* delafossite AgInO2 (space group R-3m): LDA unit cell volume (hexagonal axes, 12 atoms) 172.3 Å³
* Ag₅AsBr₂ (space group R-3m, rhombohedral): GGA-PBEsol unit cell volume (hexagonal axes) 533.3 Å³, number of formula units Z 3
* Sn₂SiGe₃ (space group P3m1, trigonal): PET-MAD-S 1.6 (machine-learned potential) unit cell volume 158.3 Å³, number of formula units Z 1
* BaEr2ZnO5 (space group Pnma): r²SCAN+D3 unit cell volume 479.5 Å³, number of atoms in the cell 36, volume per atom 13.32 Å³
* SrPbNb₂O₆ (space group I-42m, tetragonal): MACE-MPA-0 (machine-learned potential) unit cell volume 274.3 Å³, number of atoms in the cell 20
* bismuth oxysulfide (Bi₂O₂S) (space group C2/c, monoclinic): r²SCAN unit cell volume (Z = 4) 404.0 Å³
* Al2BSb3 (space group I-4m2): RPBE unit cell volume (Z = 2) 320.5 Å³, volume per atom 26.71 Å³
* KBiHfS₄ (space group P2₁/m, monoclinic): r²SCAN+rVV10 unit cell volume 391.7 Å³, number of atoms in the cell 14
* Zn₂SiTe₄ (space group I-4, tetragonal): r²SCAN+rVV10 unit cell volume 406.7 Å³, number of atoms in the cell 14
* CdCl2-type CdBr2 (space group R-3m): r²SCAN+rVV10 unit cell volume (hexagonal axes) 259.0 Å³, number of formula units Z 3
* ZrIrSb (space group F-43m): r²SCAN unit cell volume (Z = 4) 253.7 Å³, volume per atom 21.14 Å³
* Cs₂ZrBr₃Cl₃ (space group P1, triclinic): GGA-PBEsol unit cell volume 293.8 Å³, number of formula units Z 1
* ordered In₀.₄Al₀.₆P (space group R3m, rhombohedral): SevenNet-l3i5+D3(BJ) (machine-learned potential) unit cell volume (hexagonal axes) 663.1 Å³, number of atoms in the cell 30
* SrLi₃ (space group Pm-3m, cubic): LDA unit cell volume (4 atoms) 116.6 Å³
* KLi₂Ti₄Si₈O₂₄ (space group P-1, triclinic): r²SCAN unit cell volume (Z = 2) 932.9 Å³
* Ba₂SrTi₃O₉ (space group P-3m1, trigonal): MACE-MPA-0 (machine-learned potential) unit cell volume 192.4 Å³, number of formula units Z 1
* TaPd₂P₂ (space group P-3m1, trigonal): r²SCAN unit cell volume 78.52 Å³, number of atoms in the cell 5
* Co2B (space group I4/mcm): r²SCAN unit cell volume (Z = 4) 103.2 Å³
* Rb₂CoMnS₄ (space group Fddd, orthorhombic): r²SCAN+rVV10 unit cell volume 1636 Å³, number of atoms in the cell 64
* TmLa (space group P-6m2, hexagonal): MACE-MPA-0 (machine-learned potential) unit cell volume (Z = 1) 67.69 Å³
* CrReNi₈ (space group P4/m, tetragonal): BEEF-vdW unit cell volume 113.3 Å³, number of atoms in the cell 10, volume per atom 11.33 Å³
* fcc lead: optB86b-vdW unit cell volume 123.4 Å³, number of atoms in the cell 4, volume per atom 30.86 Å³
* ordered Mg₀.₂₅Cd₀.₇₅CO₃ (space group R-3, rhombohedral): r²SCAN+rVV10 unit cell volume (hexagonal axes) 644.4 Å³, number of atoms in the cell 60
* SnBrCl (space group Pnma, orthorhombic): GGA-PBE unit cell volume (Z = 4) 442.7 Å³
* YAl₂BN₄ (space group Pm, monoclinic): PET-OMat-S (machine-learned potential) unit cell volume 98.55 Å³, number of atoms in the cell 8
* rock-salt VN (space group Fm-3m): rVV10 unit cell volume 71.84 Å³, number of formula units Z 4
* MoVS₃Te (space group Pm, monoclinic): PBE+D3(BJ) unit cell volume (12 atoms) 222.8 Å³
* CuIn₂O₄ (space group Fd-3m, cubic): GGA-PBEsol unit cell volume 710.3 Å³, number of formula units Z 8
* HfGe₂SiO₈ (space group P3, trigonal): GGA-PBE unit cell volume (12 atoms) 239.0 Å³
* Au₂CoIn (space group P3m1, trigonal): GGA-PBEsol unit cell volume (4 atoms) 66.04 Å³
* Ag2CdGeSe2Te2 (space group C2): r²SCAN unit cell volume 466.6 Å³, number of atoms in the cell 16
* VNiSi (space group F-43m, cubic): PET-OMat-S (machine-learned potential) unit cell volume 163.6 Å³, number of atoms in the cell 12